{"compound": "IrY2Si2", "space_group": "P4/mbm, No. 127", "method": "DFT (r2SCAN)", "nearest neighbours (Si–Si) [Å]": 2.45, "nearest neighbours (Ir–Si) [Å]": 2.53, "nearest neighbours (Y–Si) [Å]": 2.84}
{"compound": "In2S3", "space_group": "I41md", "system": "holes", "method": "HSE06+SOC", "highest power factor over relaxation time (300 K) [×10¹⁰ W/(m K² s)]": 12, "highest power factor over relaxation time (600 K) [×10¹⁰ W/(m K² s)]": 23, "highest power factor over relaxation time (900 K) [×10¹⁰ W/(m K² s)]": 27}
{"compound": "La2FeSbO7", "space_group": "Imma", "method": "r²SCAN+U", "elastic constant (C11) [GPa]": 284, "elastic constant (C12) [GPa]": 111, "elastic constant (C13) [GPa]": 127, "elastic constant (C22) [GPa]": 287, "elastic constant (C23) [GPa]": 113, "elastic constant (C33) [GPa]": 266}
{"compound": "BeMgO2", "space_group": "Pna21, No. 33", "system": "N on the O site (N_{O}), 4a site at (0.11, 0.15, 0.43)", "method": "hybrid DFT (HSE06)", "transition level above valence band (0/-1) [eV]": 2.76, "transition level below conduction band (0/-1) [eV]": 3.79}
{"compound": "VCdCuO4", "space_group": "Cmcm, No. 63", "system": "(100) surface plane", "method": "DFT-PBEsol", "surface energy [J/m2]": 0.54}
{"compound": "RuScAs", "space_group": "Ima2, No. 46", "method": "DFT (r2SCAN)", "mean Bader charge (Sc) [e]": 1.60, "mean Bader charge (Ru) [e]": -0.58, "mean Bader charge (As) [e]": -1.01}
{"compound": "Nb2TiTe2Se4", "space_group": "Cm, No. 8", "method": "hybrid DFT (HSE06)", "sizes of the largest moments within atomic spheres (Nb) [μB]": 0.63}
{"compound": "TiLiNa2F6", "space_group": "P21/c, No. 14", "method": "r²SCAN+U shifted to the HSE06 gap", "refractive index at long wavelengths": 1.44, "electronic permittivity": 2.08, "refractive index at 589 nm": 1.45, "birefringence at long wavelengths": 0.009, "birefringence at 589 nm": 0.009, "Abbe number": 75}
{"compound": "SmTaO4", "space_group": "P2/c", "method": "hybrid DFT (HSE06)", "remark": "4f levels left out", "computed band gap [eV]": 5.63, "measured": "SmTaO4 (monoclinic): optical gap 3.68 eV (diffuse reflectance)"}
{"compound": "Mn3TiP6Te2O24", "space_group": "R3", "method": "r²SCAN+U shifted to the HSE06 gap", "onset of direct absorption at 1 per μm [eV]": 2.91, "computed onset above band gap [eV]": 0.06, "onset of direct absorption at 10 per μm [eV]": 3.47, "direct absorption at 589 nm [per μm]": 0.00, "efficiency of an ideal solar cell 0.5 μm thick by direct absorption [%]": 5.0}
{"compound": "CoAlOsO6", "space_group": "P-31c", "method": "r²SCAN+U", "net moment [μB/atom]": 0.22}
{"compound": "theta-Al2O3", "system": "H–F defect pair (H_{i}–F_{O})", "method": "PBE0", "binding energy (positive if they attract) (F_O(+1) + H_i(+1) → F_O–H_i(+2)) [eV]": -0.47, "binding energy (positive if they attract) (F_O(+1) + H_i(-1) → F_O–H_i(0)) [eV]": 0.95, "binding energy (positive if they attract) (F_O(-1) + H_i(-1) → F_O–H_i(-2)) [eV]": 0.03}
{"compound": "GaIn2BSb4", "space_group": "Pmm2, No. 25", "method": "hybrid DFT (HSE06)", "density of states within about 0.4 eV of the Fermi level [states/eV per atom]": 0.027}
{"compound": "Pd8SbTe2", "space_group": "C2/m", "system": "121Sb Mössbauer spectrum", "method": "DFT (r2SCAN)", "isomer shift against InSb (Sb) [mm/s]": 0.95, "quadrupole coupling (Sb) [mm/s]": 2.59, "field gradient Vzz (Sb) [×10²¹ V/m²]": -5.91, "field gradient's asymmetry (Sb)": 0.78}
{"compound": "Ga3InZn4Zr8", "space_group": "Immm, No. 71", "method": "DFT-PBEsol", "density of states within about 0.4 eV of the Fermi level [states/eV per atom]": 0.704}
{"compound": "C5H5Cl2N3", "space_group": "Iba2, No. 45", "method": "r²SCAN+rVV10", "energy above hull [meV/atom]": 211, "cohesive energy [eV/atom]": 4.65, "density [g/cm³]": 1.83}
{"compound": "PbLi2GeSe4", "space_group": "Cm, No. 8", "method": "DFT (r2SCAN)", "electron mass (along c) [m_e]": 0.19, "electron mass (along b) [m_e]": 0.70, "electron mass (normal to the bc plane) [m_e]": 0.98}
{"compound": "Ca2Au5Al2", "space_group": "P4/mmm", "method": "DFT (r2SCAN)", "reflectance (450 nm) [%]": 66, "reflectance (550 nm) [%]": 66, "reflectance (633 nm) [%]": 69, "reflectance (650 nm) [%]": 70}
{"compound": "InAuZr4C2", "space_group": "P-6m2, No. 187", "method": "DFT (r2SCAN)", "net spin moment (with spin-orbit coupling) [μB per formula unit]": 0.57}
{"compound": "Cu2Sb3", "space_group": "R-3c, No. 167", "system": "(10-11) surface plane, thickness t = 11.2 Å", "method": "DFT-PBEsol", "density of states within about 0.2 eV of the Fermi level [states/eV per atom]": 0.418}
{"compound": "SnGa2In2", "space_group": "P4/mbm, No. 127", "method": "DFT (r2SCAN)", "volume [Å³/atom]": 23.7}
{"compound": "Ti6C2N", "space_group": "P42/mnm, No. 136", "method": "DFT (r2SCAN)", "vibrational free energy (50 K) [meV/atom]": 67, "vibrational free energy (100 K) [meV/atom]": 66, "vibrational free energy (200 K) [meV/atom]": 59, "vibrational free energy (298 K) [meV/atom]": 44, "vibrational free energy (600 K) [meV/atom]": -36, "vibrational free energy (1000 K) [meV/atom]": -199}
{"compound": "WTi3N6", "space_group": "Ia-3, No. 206", "system": "(111) surface plane", "method": "DFT (r2SCAN)", "surface energy [J/m2]": 1.13}
{"compound": "Ag2SiTe3", "space_group": "Cmc21, No. 36", "method": "HSE06+SOC", "undoped Seebeck coefficient (600 K) [μV/K]": -65, "undoped Seebeck coefficient (900 K) [μV/K]": 23}
{"compound": "CaZnSi3O8", "space_group": "P-1", "method": "DFT (r2SCAN)", "gap slope with pressure [meV/GPa]": 41.7, "computed gap slope with log volume [eV]": -3.34, "computed least direct gap slope with log volume [eV]": -3.58, "hydrostatic bulk modulus [GPa]": 80.1}
{"compound": "MnCrP", "space_group": "P-62m, No. 189", "method": "DFT (r2SCAN)", "absorption of a small sphere in water (400 to 700 nm) [μm²/μm³]": 15, "absorption of a small sphere in water (700 to 1350 nm) [μm²/μm³]": 4.6}
{"compound": "Ga15SbS16", "space_group": "P3m1, No. 156", "method": "HSE06+D3", "computed band gap with spin-orbit coupling [eV]": 0.00, "density [g/cm³]": 4.07, "energy above competing phases [meV/atom]": 103}
{"compound": "KNaNdNbO5", "space_group": "P4/nmm", "method": "DFT (r2SCAN)", "rms displacement at 298 K (Nb, c) [Å]": 0.067, "rms displacement at 298 K (Nb, perpendicular to c) [Å]": 0.071, "rms displacement at 298 K (O, c) [Å]": 0.111, "rms displacement at 298 K (O, perpendicular to c) [Å]": 0.091}
{"compound": "Ti3Mo2Ge3C8", "space_group": "P3m1", "method": "DFT (LDA)", "density of states within about 0.4 eV of the Fermi level [states/eV per atom]": 0.348}
{"compound": "BaGe4O9", "space_group": "P321, No. 150", "system": "Ge vacancy defect (Vac_{Ge}), 6g site at (0.15, 0.66, 0.59), under growth conditions most favorable to the defect", "method": "r²SCAN with HSE06 band edges", "formation energy with Fermi level at valence band top (charge -3) [eV]": 14.36, "formation energy with Fermi level at valence band top (charge -4) [eV]": 17.91}
{"compound": "enargite-type Cu3SbS4", "system": "Sb self-interstitial (Sb_{i}), optimal growth conditions for forming the defect", "method": "r²SCAN with HSE06 band edges", "remark": "further charges may be stable", "formation energy with Fermi level in mid gap [eV]": 2.41}
{"compound": "AgNb2Se2S4", "space_group": "C2/m", "method": "r²SCAN+rVV10", "nearest neighbours (Ag–S) [Å]": 2.47, "nearest neighbours (Nb–S) [Å]": 2.47, "nearest neighbours (Ag–Se) [Å]": 2.59}